Simulation summary

When SnGe₂Si₃N₈ (space group R3̄m) is calculated with r2SCAN, the directionally averaged hole effective mass (harmonic mean) is 1.166 m_0. When AlCr₂ScO₆ (space group R3) is calculated with MGGAC (remark: doubtful), the directionally averaged hole effective mass (harmonic mean) is 4.063 m_0. We ran SCAN on MgBaSe₂ (space group P6₃/mmc) and found that its directionally averaged hole effective mass (harmonic mean) is 0.390 m_0. We ran LDA on Sr3Ca5N4F4 (space group Cm) (remark: doubtful) and found that its directionally averaged hole effective mass (harmonic mean) is 1.818 m_0.